First-principles data

## BaMnSb2 (space group P4/nmm)
DFT (LDA) results
total magnetic moment: 0.00 μB/formula unit

## orthorhombic BaCdZnSb2 (space group No. 62)
HSE06+D3 results
magnetic moment per formula unit: 0.00 μB

## MgCd2ZnSi4As8 (space group P-4)
hybrid DFT (HSE06) results
net moment: 0.00 μB/formula unit

## tetragonal Cs2MoF5 (space group No. 123)
DFT (PBEsol) results
total magnetic moment per formula unit: 0.00 μ_B